Calculated properties

According to r²SCAN, Hf2TiN3 (Immm) has a K_0 of 261 GPa.